When Sr2Pt6Si (C2/m) is calculated with PBEsol, the volumetric mass density is 13.94 g cm⁻³, the mean distance to the closest neighbouring atom is 2.577 Å, the lattice constant a is 9.738 Å, the lattice parameter b is 5.640 Å, the c-axis length is 6.156 Å and the ∠(a, c) of the conventional cell is 104.6 °.
We ran r2SCAN+rVV10 on glassy Al0.65Na0.35O1.15 (remark: a learned potential made the glass) and found that its gravimetric density is 2.662 g cm⁻³, its modulus of elasticity in tension is 87.326 GPa, its average number of nearest neighbors per cation is 4.489, its mean bond length ⟨d⟩ is 2.025 Å and its E_form is -2.919 eV per atom.
When glassy Al0.54P0.24Si0.22O1.85 is calculated with r2SCAN+rVV10 (remark: a learned potential made the glass), the gravimetric density is 2.536 g cm⁻³, the modulus of elasticity in tension is 82.832 GPa, the average number of nearest neighbors per cation is 4.146, the mean bond length ⟨d⟩ is 1.687 Å and the E_form is -2.928 eV per atom.
When Zn3Fe2SiS8 (P21) is calculated with r²SCAN, the volumetric mass density is 3.43 g cm⁻³, the signed distance to the hull of all other phases (positive above) is 41 meV atom⁻¹ and the E_coh is 3.74 eV per atom.
We ran r²SCAN on Ti3O4 (I4/mmm) and found that its volumetric mass density is 4.94 g cm⁻³, its signed distance to the hull of all other phases (positive above) is 39 meV atom⁻¹ and its total DOS at the Fermi energy is 0.30 per eV per atom.
When layered perovskite Rb2La2Ti3O10 is calculated with r2SCAN+U+rVV10, the volumetric mass density is 5.44 g cm⁻³.
We ran r²SCAN on Mg10In2O13 (P-1) and found that its volumetric mass density is 4.44 g cm⁻³, its signed distance to the hull of all other phases (positive above) is 56 meV atom⁻¹ and its E_coh is 5.05 eV per atom.
When kiddcreekite Cu6SnWS8 is calculated with r²SCAN, the volumetric mass density is 4.948 g cm⁻³, the mean distance to the closest neighbouring atom is 2.294 Å, the lattice constant a is 10.81 Å and the avg. distance from S to its 4 NNs is 2.320 Å. As measured, Cu6SnWS8 (F-43m) has a density of 4.88 g/cm³ (kiddcreekite, cubic, X-ray density) and a = 10.856 Å (kiddcreekite, X-ray diffraction).
We ran r2SCAN+rVV10 on CuCdAlTe3 (Cm) and found that its volumetric mass density is 5.52 g cm⁻³, its signed distance to the hull of all other phases (positive above) is 16 meV atom⁻¹ and its E_coh is 3.21 eV per atom.
When Cd2Mg3S3Se2 (Imm2) is calculated with r²SCAN, the volumetric mass density is 3.655 g cm⁻³, the mean distance to the closest neighbouring atom is 2.502 Å, the lattice constant a is 4.145 Å, the lattice parameter b is 4.159 Å, the c-axis length is 29.09 Å and the mean bond length between the Mg site and its 4 nearest neighbours is 2.498 Å.
When Ca3Pr2Pb4 (P21/c) is calculated with r²SCAN, the volumetric mass density is 7.18 g cm⁻³, the signed distance to the hull of all other phases (positive above) is -38 meV atom⁻¹ and the total DOS at the Fermi energy is 0.05 per eV per atom.
We ran r²SCAN on BaAu3GaS4 (P4/nmm) and found that its volumetric mass density is 6.55 g cm⁻³, its signed distance to the hull of all other phases (positive above) is 251 meV atom⁻¹ and its E_coh is 3.63 eV per atom.